Q: What does r²SCAN with spin–orbit coupling give for CB electrons in Sb₂F₇ (P2₁/m, No. 11)?
A: The 600 K Seebeck coefficient when doped to 1e+18 carriers per cubic centimeter is -724 μV K⁻¹, the 600 K Seebeck coefficient when doped to 1e+19 carriers per cubic centimeter is -526 μV K⁻¹, the 600 K Seebeck coefficient when doped to 1e+20 carriers per cubic centimeter is -328 μV K⁻¹ and the 600 K Seebeck coefficient when doped to 1e+21 carriers per cubic centimeter is -133 μV K⁻¹.

Q: What does HSE06 with spin–orbit coupling give for p-type carriers in TlBSe₃ (Cc, No. 9)?
A: The 600 K Seebeck coefficient when doped to 1e+18 carriers per cubic centimeter is 618 μV K⁻¹, the 600 K Seebeck coefficient when doped to 1e+19 carriers per cubic centimeter is 420 μV K⁻¹, the 600 K Seebeck coefficient when doped to 1e+20 carriers per cubic centimeter is 228 μV K⁻¹ and the 600 K Seebeck coefficient when doped to 1e+21 carriers per cubic centimeter is 73 μV K⁻¹.

Task: estimate the r²SCAN with spin–orbit coupling result for p-type carriers in Hg₃BeSe₄ (I4̄2m, No. 121) (remark: The undoped crystal's own electrons and holes change the coefficient by 10 μV/K or more up to 10¹⁹ per cm³ at 600 K and up to 10¹⁹ at 900 K, and the second set's often at heavier doping and lower temperature too. Those values, of which some even have their sign reversed, hang on the gap, and on giving electrons and holes the same relaxation time. r2SCAN usually makes a gap too narrow. HSE06 gives these bands a gap of 0.71 eV).
Answer: 600 K Seebeck coefficient when doped to 1e+18 carriers per cubic centimeter -70 μV K⁻¹, 600 K Seebeck coefficient when doped to 1e+19 carriers per cubic centimeter 366 μV K⁻¹, 600 K Seebeck coefficient when doped to 1e+20 carriers per cubic centimeter 228 μV K⁻¹ and 600 K Seebeck coefficient when doped to 1e+21 carriers per cubic centimeter 103 μV K⁻¹

Q: What does HSE06 with spin–orbit coupling give for holes in BaBAsO5 (P3121)?
A: The 600 K Seebeck coefficient when doped to 1e+18 carriers per cubic centimeter is 724 μV K⁻¹, the 600 K Seebeck coefficient when doped to 1e+19 carriers per cubic centimeter is 525 μV K⁻¹, the 600 K Seebeck coefficient when doped to 1e+20 carriers per cubic centimeter is 326 μV K⁻¹ and the 600 K Seebeck coefficient when doped to 1e+21 carriers per cubic centimeter is 116 μV K⁻¹.

Task: estimate the HSE06 with spin–orbit coupling result for CB electrons in Li₂MgSiO₄ (lithium magnesium orthosilicate) (P2₁/c, No. 14).
Answer: 600 K Seebeck coefficient when doped to 1e+18 carriers per cubic centimeter -496 μV K⁻¹, 600 K Seebeck coefficient when doped to 1e+19 carriers per cubic centimeter -301 μV K⁻¹ and 600 K Seebeck coefficient when doped to 1e+20 carriers per cubic centimeter -126 μV K⁻¹

Task: estimate the HSE06 with spin–orbit coupling result for CB electrons in chalcopyrite-type BeSiP₂.
Answer: 600 K Seebeck coefficient when doped to 1e+18 carriers per cubic centimeter -578 μV K⁻¹, 600 K Seebeck coefficient when doped to 1e+19 carriers per cubic centimeter -381 μV K⁻¹, 600 K Seebeck coefficient when doped to 1e+20 carriers per cubic centimeter -192 μV K⁻¹ and 600 K Seebeck coefficient when doped to 1e+21 carriers per cubic centimeter -66 μV K⁻¹

Task: estimate the HSE06 with spin–orbit coupling result for electrons in Li2CdSn (F-43m).
Answer: 600 K Seebeck coefficient when doped to 1e+18 carriers per cubic centimeter 31 μV K⁻¹, 600 K Seebeck coefficient when doped to 1e+19 carriers per cubic centimeter 28 μV K⁻¹, 600 K Seebeck coefficient when doped to 1e+20 carriers per cubic centimeter -2 μV K⁻¹ and 600 K Seebeck coefficient when doped to 1e+21 carriers per cubic centimeter -93 μV K⁻¹

Q: What does HSE06 with spin–orbit coupling give for p-type carriers in LaBiO₄ (I4₁/a, No. 88)?
A: The 600 K Seebeck coefficient when doped to 1e+18 carriers per cubic centimeter is 830 μV K⁻¹, the 600 K Seebeck coefficient when doped to 1e+19 carriers per cubic centimeter is 632 μV K⁻¹ and the 600 K Seebeck coefficient when doped to 1e+21 carriers per cubic centimeter is 234 μV K⁻¹.

Task: estimate the r²SCAN with spin–orbit coupling result for p-type carriers in GaAl₃O₆ (P1̄, No. 2).
Answer: 600 K Seebeck coefficient when doped to 1e+18 carriers per cubic centimeter 756 μV K⁻¹, 600 K Seebeck coefficient when doped to 1e+19 carriers per cubic centimeter 558 μV K⁻¹, 600 K Seebeck coefficient when doped to 1e+20 carriers per cubic centimeter 360 μV K⁻¹ and 600 K Seebeck coefficient when doped to 1e+21 carriers per cubic centimeter 171 μV K⁻¹

Task: estimate the r²SCAN with spin–orbit coupling result for electrons in Sr2CuZn2P3 (P63/mmc) (remark: The undoped crystal's own electrons and holes change the coefficient by 10 μV/K or more up to 10¹⁹ per cm³ at 600 K and up to 10²⁰ at 900 K, and the second set's often at heavier doping and lower temperature too. Those values, of which some even have their sign reversed, hang on the gap, and on giving electrons and holes the same relaxation time. r2SCAN usually makes a gap too narrow. HSE06 gives these bands a gap of 0.81 eV).
Answer: 600 K Seebeck coefficient when doped to 1e+18 carriers per cubic centimeter -49 μV K⁻¹, 600 K Seebeck coefficient when doped to 1e+19 carriers per cubic centimeter -370 μV K⁻¹, 600 K Seebeck coefficient when doped to 1e+20 carriers per cubic centimeter -261 μV K⁻¹ and 600 K Seebeck coefficient when doped to 1e+21 carriers per cubic centimeter -113 μV K⁻¹

Q: What does HSE06 with spin–orbit coupling give for CB electrons in tetragonal thallium indium telluride (I4/mcm, No. 140)?
A: The 600 K Seebeck coefficient when doped to 1e+18 carriers per cubic centimeter is -583 μV K⁻¹, the 600 K Seebeck coefficient when doped to 1e+19 carriers per cubic centimeter is -386 μV K⁻¹, the 600 K Seebeck coefficient when doped to 1e+20 carriers per cubic centimeter is -200 μV K⁻¹ and the 600 K Seebeck coefficient when doped to 1e+21 carriers per cubic centimeter is -60 μV K⁻¹.

Task: estimate the r²SCAN with spin–orbit coupling result for p-type carriers in matlockite-type barium hydride bromide.
Answer: 600 K Seebeck coefficient when doped to 1e+18 carriers per cubic centimeter 632 μV K⁻¹, 600 K Seebeck coefficient when doped to 1e+19 carriers per cubic centimeter 435 μV K⁻¹, 600 K Seebeck coefficient when doped to 1e+20 carriers per cubic centimeter 244 μV K⁻¹ and 600 K Seebeck coefficient when doped to 1e+21 carriers per cubic centimeter 101 μV K⁻¹

Task: estimate the r²SCAN with spin–orbit coupling result for p-type carriers in Sr₂GaNbO₆ (I4/m, No. 87).
Answer: 600 K Seebeck coefficient when doped to 1e+18 carriers per cubic centimeter 802 μV K⁻¹, 600 K Seebeck coefficient when doped to 1e+19 carriers per cubic centimeter 604 μV K⁻¹, 600 K Seebeck coefficient when doped to 1e+20 carriers per cubic centimeter 406 μV K⁻¹ and 600 K Seebeck coefficient when doped to 1e+21 carriers per cubic centimeter 212 μV K⁻¹

Task: estimate the r²SCAN with spin–orbit coupling result for p-type carriers in K2NiF4-type K₂MgF₄ (remark: The holes are so heavy that they may hop rather than move in bands, which the calculation assumes).
Answer: 600 K Seebeck coefficient when doped to 1e+18 carriers per cubic centimeter 888 μV K⁻¹, 600 K Seebeck coefficient when doped to 1e+19 carriers per cubic centimeter 690 μV K⁻¹, 600 K Seebeck coefficient when doped to 1e+20 carriers per cubic centimeter 492 μV K⁻¹ and 600 K Seebeck coefficient when doped to 1e+21 carriers per cubic centimeter 299 μV K⁻¹

Task: estimate the HSE06 with spin–orbit coupling result for p-type carriers in Ba₂Ta₂O₇ (Cmcm, No. 63).
Answer: 600 K Seebeck coefficient when doped to 1e+18 carriers per cubic centimeter 766 μV K⁻¹, 600 K Seebeck coefficient when doped to 1e+19 carriers per cubic centimeter 568 μV K⁻¹, 600 K Seebeck coefficient when doped to 1e+20 carriers per cubic centimeter 371 μV K⁻¹ and 600 K Seebeck coefficient when doped to 1e+21 carriers per cubic centimeter 188 μV K⁻¹

Q: What does HSE06 with spin–orbit coupling give for p-type carriers in perovskite calcium zirconium sulfide?
A: The 600 K Seebeck coefficient when doped to 1e+18 carriers per cubic centimeter is 550 μV K⁻¹, the 600 K Seebeck coefficient when doped to 1e+19 carriers per cubic centimeter is 356 μV K⁻¹, the 600 K Seebeck coefficient when doped to 1e+20 carriers per cubic centimeter is 191 μV K⁻¹ and the 600 K Seebeck coefficient when doped to 1e+21 carriers per cubic centimeter is 96 μV K⁻¹.

Task: estimate the r²SCAN with spin–orbit coupling result for CB electrons in BaZrO₃ (BZO) (Imma, No. 74).
Answer: 600 K Seebeck coefficient when doped to 1e+18 carriers per cubic centimeter -635 μV K⁻¹, 600 K Seebeck coefficient when doped to 1e+19 carriers per cubic centimeter -437 μV K⁻¹, 600 K Seebeck coefficient when doped to 1e+20 carriers per cubic centimeter -248 μV K⁻¹ and 600 K Seebeck coefficient when doped to 1e+21 carriers per cubic centimeter -98 μV K⁻¹

Task: estimate the r²SCAN with spin–orbit coupling result for p-type carriers in Sr₂Zr₇O₁₆ (R3̄, No. 148).
Answer: 600 K Seebeck coefficient when doped to 1e+18 carriers per cubic centimeter 725 μV K⁻¹, 600 K Seebeck coefficient when doped to 1e+19 carriers per cubic centimeter 527 μV K⁻¹, 600 K Seebeck coefficient when doped to 1e+20 carriers per cubic centimeter 329 μV K⁻¹ and 600 K Seebeck coefficient when doped to 1e+21 carriers per cubic centimeter 141 μV K⁻¹

Q: What does r²SCAN with spin–orbit coupling give for holes in BaAsF (Cmcm) (remark: The undoped crystal's own electrons and holes change the coefficient by 10 μV/K or more up to 10²⁰ per cm³ at 300 K, up to 10²¹ at 600 K and up to 10²¹ at 900 K, and the second set's often at heavier doping and lower temperature too. Those values, of which some even have their sign reversed, hang on the overlap, and on giving electrons and holes the same relaxation time. r2SCAN can close a real gap. HSE06 gives these bands no gap)?
A: The 600 K Seebeck coefficient when doped to 1e+18 carriers per cubic centimeter is 0 μV K⁻¹, the 600 K Seebeck coefficient when doped to 1e+19 carriers per cubic centimeter is 0 μV K⁻¹, the 600 K Seebeck coefficient when doped to 1e+20 carriers per cubic centimeter is 0 μV K⁻¹ and the 600 K Seebeck coefficient when doped to 1e+21 carriers per cubic centimeter is -1 μV K⁻¹.

Q: What does r²SCAN with spin–orbit coupling give for CB electrons in BaIn₂ (Imma, No. 74) (remark: The undoped crystal's own electrons and holes change the coefficient by 10 μV/K or more up to 10²⁰ per cm³ at 300 K, up to 10²¹ at 600 K and up to 10²¹ at 900 K, and the second set's often at heavier doping and lower temperature too. Those values, of which some even have their sign reversed, hang on the overlap, and on giving electrons and holes the same relaxation time. r2SCAN can close a real gap. HSE06 gives these bands no gap)?
A: The 600 K Seebeck coefficient when doped to 1e+18 carriers per cubic centimeter is 2 μV K⁻¹, the 600 K Seebeck coefficient when doped to 1e+19 carriers per cubic centimeter is 2 μV K⁻¹, the 600 K Seebeck coefficient when doped to 1e+20 carriers per cubic centimeter is 1 μV K⁻¹ and the 600 K Seebeck coefficient when doped to 1e+21 carriers per cubic centimeter is -11 μV K⁻¹.

Q: What does HSE06 with spin–orbit coupling give for p-type carriers in La₂Ti₃O₉ (P1̄, No. 2)?
A: The 600 K Seebeck coefficient when doped to 1e+18 carriers per cubic centimeter is 751 μV K⁻¹, the 600 K Seebeck coefficient when doped to 1e+19 carriers per cubic centimeter is 552 μV K⁻¹, the 600 K Seebeck coefficient when doped to 1e+20 carriers per cubic centimeter is 354 μV K⁻¹ and the 600 K Seebeck coefficient when doped to 1e+21 carriers per cubic centimeter is 160 μV K⁻¹.

Task: estimate the r²SCAN with spin–orbit coupling result for p-type carriers in Ga₄Se₃S (P6₃mc, No. 186).
Answer: 600 K Seebeck coefficient when doped to 1e+18 carriers per cubic centimeter 557 μV K⁻¹, 600 K Seebeck coefficient when doped to 1e+19 carriers per cubic centimeter 359 μV K⁻¹ and 600 K Seebeck coefficient when doped to 1e+20 carriers per cubic centimeter 163 μV K⁻¹

Task: estimate the HSE06 with spin–orbit coupling result for p-type carriers in KSbP₂S₆ (P2₁, No. 4).
Answer: 600 K Seebeck coefficient when doped to 1e+18 carriers per cubic centimeter 721 μV K⁻¹, 600 K Seebeck coefficient when doped to 1e+19 carriers per cubic centimeter 523 μV K⁻¹, 600 K Seebeck coefficient when doped to 1e+20 carriers per cubic centimeter 329 μV K⁻¹ and 600 K Seebeck coefficient when doped to 1e+21 carriers per cubic centimeter 158 μV K⁻¹

Q: What does r²SCAN with spin–orbit coupling give for p-type carriers in RbCaAs (P4/nmm, No. 129)?
A: The 600 K Seebeck coefficient when doped to 1e+18 carriers per cubic centimeter is 819 μV K⁻¹, the 600 K Seebeck coefficient when doped to 1e+19 carriers per cubic centimeter is 620 μV K⁻¹, the 600 K Seebeck coefficient when doped to 1e+20 carriers per cubic centimeter is 422 μV K⁻¹ and the 600 K Seebeck coefficient when doped to 1e+21 carriers per cubic centimeter is 227 μV K⁻¹.

Q: What does HSE06 with spin–orbit coupling give for p-type carriers in MgMoO₄·H₂O (P1̄, No. 2) (remark: The holes are so heavy that they may hop rather than move in bands, which the calculation assumes)?
A: The 600 K Seebeck coefficient when doped to 1e+18 carriers per cubic centimeter is 850 μV K⁻¹, the 600 K Seebeck coefficient when doped to 1e+19 carriers per cubic centimeter is 652 μV K⁻¹, the 600 K Seebeck coefficient when doped to 1e+20 carriers per cubic centimeter is 453 μV K⁻¹ and the 600 K Seebeck coefficient when doped to 1e+21 carriers per cubic centimeter is 255 μV K⁻¹.

Task: estimate the r²SCAN with spin–orbit coupling result for p-type carriers in BaGa₂As₂O₇ (R32, No. 155).
Answer: 600 K Seebeck coefficient when doped to 1e+18 carriers per cubic centimeter 833 μV K⁻¹, 600 K Seebeck coefficient when doped to 1e+19 carriers per cubic centimeter 635 μV K⁻¹, 600 K Seebeck coefficient when doped to 1e+20 carriers per cubic centimeter 436 μV K⁻¹ and 600 K Seebeck coefficient when doped to 1e+21 carriers per cubic centimeter 240 μV K⁻¹

Task: estimate the r²SCAN with spin–orbit coupling result for holes in Ag2CuTaTe4 (P-42m).
Answer: 600 K Seebeck coefficient when doped to 1e+18 carriers per cubic centimeter 560 μV K⁻¹, 600 K Seebeck coefficient when doped to 1e+19 carriers per cubic centimeter 365 μV K⁻¹, 600 K Seebeck coefficient when doped to 1e+20 carriers per cubic centimeter 192 μV K⁻¹ and 600 K Seebeck coefficient when doped to 1e+21 carriers per cubic centimeter 76 μV K⁻¹

Task: estimate the r²SCAN with spin–orbit coupling result for CB electrons in C₈H₁₀K₄O₁₃ (C2, No. 5) (remark: The electrons are so heavy that they may hop rather than move in bands, which the calculation assumes).
Answer: 600 K Seebeck coefficient when doped to 1e+18 carriers per cubic centimeter -757 μV K⁻¹, 600 K Seebeck coefficient when doped to 1e+19 carriers per cubic centimeter -558 μV K⁻¹, 600 K Seebeck coefficient when doped to 1e+20 carriers per cubic centimeter -360 μV K⁻¹ and 600 K Seebeck coefficient when doped to 1e+21 carriers per cubic centimeter -161 μV K⁻¹

Q: What does HSE06 with spin–orbit coupling give for CB electrons in Ag₂SiF₆ (silver fluorosilicate) (C2/m, No. 12)?
A: The 600 K Seebeck coefficient when doped to 1e+18 carriers per cubic centimeter is -509 μV K⁻¹, the 600 K Seebeck coefficient when doped to 1e+19 carriers per cubic centimeter is -313 μV K⁻¹ and the 600 K Seebeck coefficient when doped to 1e+20 carriers per cubic centimeter is -135 μV K⁻¹.

Task: estimate the r²SCAN with spin–orbit coupling result for p-type carriers in α-moly disilicide (remark: The undoped crystal's own electrons and holes change the coefficient by 10 μV/K or more up to 10²¹ per cm³ at 300 K, up to 10²¹ at 600 K and up to 10²¹ at 900 K, and the second set's often at heavier doping and lower temperature too. Those values hang on the overlap, and on giving electrons and holes the same relaxation time. HSE06 gives these bands no gap).
Answer: 600 K Seebeck coefficient when doped to 1e+18 carriers per cubic centimeter 0 μV K⁻¹, 600 K Seebeck coefficient when doped to 1e+19 carriers per cubic centimeter 0 μV K⁻¹, 600 K Seebeck coefficient when doped to 1e+20 carriers per cubic centimeter 0 μV K⁻¹ and 600 K Seebeck coefficient when doped to 1e+21 carriers per cubic centimeter 4 μV K⁻¹

Task: estimate the HSE06 with spin–orbit coupling result for holes in α-AuSe (C2/m).
Answer: 600 K Seebeck coefficient when doped to 1e+18 carriers per cubic centimeter -22 μV K⁻¹, 600 K Seebeck coefficient when doped to 1e+19 carriers per cubic centimeter -22 μV K⁻¹, 600 K Seebeck coefficient when doped to 1e+20 carriers per cubic centimeter -16 μV K⁻¹ and 600 K Seebeck coefficient when doped to 1e+21 carriers per cubic centimeter 31 μV K⁻¹

Q: What does HSE06 with spin–orbit coupling give for CB electrons in Ca₂AgTaO₆ (P2₁/m, No. 11)?
A: The 600 K Seebeck coefficient when doped to 1e+18 carriers per cubic centimeter is -660 μV K⁻¹, the 600 K Seebeck coefficient when doped to 1e+19 carriers per cubic centimeter is -463 μV K⁻¹, the 600 K Seebeck coefficient when doped to 1e+20 carriers per cubic centimeter is -270 μV K⁻¹ and the 600 K Seebeck coefficient when doped to 1e+21 carriers per cubic centimeter is -110 μV K⁻¹.